Computed values

r²SCAN run on a-Ge40Te45Se15 (remark: a learned potential made the glass) finished: static relative permittivity = 21.611
r2SCAN + spin-orbit coupling run on Cu2HgS2Se2Sn [Fmm2] (remark: The undoped crystal's own electrons and holes change the coefficient by 10 μV/K or more up to 10¹⁹ per cm³ at 300 K, up to 10²⁰ at 600 K and up to 10²⁰ at 900 K, and the second set's often at heavier doping and lower temperature too. Those values, of which some even have their sign reversed, hang on the gap, and on giving electrons and holes the same relaxation time. r2SCAN usually makes a gap too narrow. HSE06 gives these bands a gap of 0.54 eV) finished: intrinsic electrical conductivity in the c direction divided by the relaxation time at 300 K = 0.47 ×10¹⁸ per Ω m s, intrinsic electrical conductivity in the c direction divided by the relaxation time at 600 K = 1.9 ×10¹⁸ per Ω m s, intrinsic electrical conductivity in the c direction divided by the relaxation time at 900 K = 3.9 ×10¹⁸ per Ω m s
r²SCAN run on BaN8Np3Sr2 [R3m] finished: volume per atom = 17.9 Å^3/atom
r²SCAN run on Ba3Ge2Si2 [C2/m] finished: wavelength of the reflectance dip = 460 nm, dip reflectance = 32 %
r2SCAN+U run on NiMn15O32 [R-3m] finished: main component V_zz of the EFG tensor at Ni = 2.08 ×10²¹ V/m², η_Q(Ni) = 0.00, unsigned quadrupole coupling constant (QCC) of Ni = 8.15 MHz, position of the highest-frequency peak in the nickel NQR spectrum = 4.08 MHz
HSE run on SrIn2SnO6 [R3] finished: calculated E_g = 2.90 eV
LDA run on Cs3F2H4K3 [C2] (remark: doubtful) finished: direction-averaged hole mass m_h (harmonic mean) = 1.205 m_e
r2SCAN+U shifted to the HSE06 gap run on Fe2OF3 [Cmcm] finished: calculated absorption threshold measured from the band-gap energy = 1.79 eV, photon energy at which the direct absorption coefficient reaches 10 μm⁻¹ = 3.19 eV, direct absorption coefficient at 589 nm = 0.00 per μm, theoretical maximum power conversion efficiency of a 0.5 μm thick solar cell from direct absorption = 1.6 %
r²SCAN run on BaO6SiTe [P-31c], for T = 600 K finished: median phonon group velocity (heat-carrying modes, κ_max direction) = 2.2 km s⁻¹, median τ of heat-carrying phonons along the κ_max direction = 4.6 ps
r²SCAN run on Nb2Rh9V [P4/mmm] finished: main component V_zz of the EFG tensor at Nb = -0.09 ×10²¹ V/m², η_Q(Nb) = 0.00, unsigned quadrupole coupling constant (QCC) of Nb = 0.688 MHz, position of the highest-frequency peak in the niobium NQR spectrum = 0.115 MHz, main component V_zz of the EFG tensor at V = -0.11 ×10²¹ V/m², η_Q(V) = 0.00
PBE0 run on AsI6KLi2 [R-3] finished: calculated E_g^dir = 4.186 eV
r2SCAN+rVV10 with HSE06 band edges run on cubic HfRu (100) on a tetragonal BaS3 (001) substrate (remark: this method failed a lab check: a barrier's change between two metals on one substrate) finished: barrier height Φ_Bn = 0.317 eV, barrier height Φ_Bp = 2.13 eV